Simulation summary

As measured, Al2BeO4 (chrysoberyl, Pnma) has a density of 3.71 g/cm³. Within r2SCAN meta-GGA, Al2BeO4 (space group Fd-3m, #227) is found to have a volumetric mass density of 3.71 g/cm3, a decomposition energy (negative if stable) of 50 meV atom⁻¹ and a cohesive energy (E_coh) of 6.37 eV per atom.
amorphous 33.3In2O3-36HfO2-22.7SiO2-8GeO2 (mol%) was studied in r²SCAN+rVV10 (remark: a learned potential made the glass), where its specific mass equals 6.70 g/cm3.
GaNi2Ge (space group Fm-3m, #225) was studied in r2SCAN meta-GGA, where its volumetric mass density equals 8.86 g/cm3, its decomposition energy (negative if stable) equals 162 meV atom⁻¹, its cohesive energy (E_coh) equals 4.18 eV per atom and its total DOS at the Fermi energy equals 0.34 per eV per atom.
Within r²SCAN+rVV10, amorphous Hf0.48Al0.4Zr0.12O1.8 (remark: a learned potential made the glass) is found to have a gravimetric density of 7.001 g/cm3, a Young's modulus of 160.476 GPa, a mean number of nearest neighbours around a cation of 5.825, a bond length (mean) of 2.020 Å and a formation energy per atom of -3.538 eV per atom.